{"formula": "tetragonal CuNi₄Pt₅", "sg": "#123", "xc": "LDA", "remark": "another spin order may be lower", "magnetic moment [μB per formula unit]": 3.29}
{"formula": "orthorhombic BaIn₂Se₄", "sg": "#66", "xc": "r2SCAN", "magnetic moment [μB per formula unit]": 0.00}
{"formula": "hexagonal Laves phase Fe₂Ti", "xc": "PBE", "magnetic moment [μB per formula unit]": 2.6}
{"formula": "monoclinic CuGaS₃Si₃Zn", "sg": "#12", "xc": "r²SCAN+rVV10", "magnetic moment [μB per formula unit]": 0.00}
{"formula": "tetragonal AlGe₇Ti₄", "sg": "#119", "xc": "r2SCAN", "magnetic moment [μB per formula unit]": 0.00}
{"formula": "GaFe", "sg": "Pm-3m", "xc": "PBEsol", "magnetic moment [μB per formula unit]": 0.68}
{"formula": "monoclinic CHfN₄Sc₃Th", "sg": "#12", "xc": "r2SCAN", "magnetic moment [μB per formula unit]": 0.00}
{"formula": "Ba2VO4", "sg": "Pnma", "xc": "r²SCAN+U", "magnetic moment [μB per formula unit]": 1.00}
{"formula": "Li2BeGeO4", "sg": "Pc", "xc": "r²SCAN+rVV10", "magnetic moment [μB per formula unit]": 0.00}
{"formula": "orthorhombic O₄SnTi", "sg": "#18", "xc": "HSE06", "magnetic moment [μB per formula unit]": 0.00}
{"formula": "orthorhombic BTa₄Te₈", "sg": "#55", "xc": "r2SCAN", "magnetic moment [μB per formula unit]": 0.00}
{"formula": "cubic Fe₄TiZr", "sg": "#216", "xc": "r2SCAN", "magnetic moment [μB per formula unit]": 6.90}
{"formula": "tetragonal Te₂Y", "sg": "#129", "xc": "r²SCAN+rVV10", "magnetic moment [μB per formula unit]": 0.00}
{"formula": "triclinic Ag₂AuCl₆Pd", "sg": "#1", "xc": "r²SCAN+rVV10", "magnetic moment [μB per formula unit]": 0.00}
{"formula": "TiCuSiAs", "sg": "P4/nmm", "xc": "r²SCAN+rVV10", "magnetic moment [μB per formula unit]": 0.00}
{"formula": "tetragonal Cu₁₆Ni₄₇Sn", "sg": "#139", "xc": "r2SCAN", "magnetic moment [μB per formula unit]": 25.47}
{"formula": "trigonal Al₂N₄Sn₃", "sg": "#156", "xc": "r²SCAN+rVV10", "magnetic moment [μB per formula unit]": 0.05}
{"formula": "orthorhombic CsF₆NiV", "sg": "#74", "xc": "r²SCAN+U", "magnetic moment [μB per formula unit]": 0.00}
{"formula": "monoclinic F₄GdO₄Y₃", "sg": "#8", "xc": "HSE06", "remark": "another spin order may be lower", "magnetic moment [μB per formula unit]": 7.00}
{"formula": "CdSiN2", "sg": "I-42d", "xc": "r²SCAN+rVV10", "magnetic moment [μB per formula unit]": 0.00}
{"formula": "MnTaSe2Te2", "sg": "P-6m2", "xc": "rVV10", "remark": "not the ground state", "magnetic moment [μB per formula unit]": 2.71}
{"formula": "monoclinic Ag₂K₂S₄Ti", "sg": "#5", "xc": "PBEsol", "magnetic moment [μB per formula unit]": 0.23}
{"formula": "cubic Mo₃O₁₂Sc₂", "sg": "#230", "xc": "r2SCAN", "magnetic moment [μB per formula unit]": 0.00}
{"formula": "tetragonal AgBO₄Si", "sg": "#82", "xc": "r2SCAN", "magnetic moment [μB per formula unit]": 0.00}